Calculated properties

Crystal & Symmetry & Theory & Result \\
\hline
cubic Co$_{2}$MgO$_{4}$ & Fd$\bar{3}$m, #227 & r²SCAN & r2SCAN full-QHA average linear CTE at 300 K 4.6 10⁻⁶/K; degree of cancellation of the positive thermal expansivity contribution by negative-γ phonon modes at T = 300 K (r2SCAN meta-GGA) 5 %; phonon thermal conductivity divided by linear expansion coefficient at 300 K from r2SCAN 14.23 MW/m \\
tetragonal ZrHf$_{2}$Ge$_{2}$ & P4/mbm, #127 & r²SCAN & r2SCAN full-QHA average linear CTE at 300 K 8.6 10⁻⁶/K; degree of cancellation of the positive thermal expansivity contribution by negative-γ phonon modes at T = 300 K (r2SCAN meta-GGA) 0.00 % \\
π-TbBO$_{3}$ & C2/c, #15 & r²SCAN & r2SCAN full-QHA average linear CTE at 300 K 6.8 10⁻⁶/K; degree of cancellation of the positive thermal expansivity contribution by negative-γ phonon modes at T = 300 K (r2SCAN meta-GGA) 0.00 %; minimum principal CTE α$_{min}$ at 300 K (r2SCAN) 3.3 10⁻⁶/K; largest principal thermal expansion coefficient at 300 K calculated with r2SCAN 8.3 10⁻⁶/K; thermal expansion coefficient along the axis of lowest expansion at 300 K calculated with r2SCAN 3.3 10⁻⁶/K \\
Pd5Al6 & P-3m1 & r²SCAN & r2SCAN full-QHA average linear CTE at 300 K 13.0 10⁻⁶/K; degree of cancellation of the positive thermal expansivity contribution by negative-γ phonon modes at T = 300 K (r2SCAN meta-GGA) 0.00 %; absolute deviation of the average CLTE at 300 K from 21 × 10⁻⁶/K, calculated with r²SCAN 8.9 10⁻⁶/K \\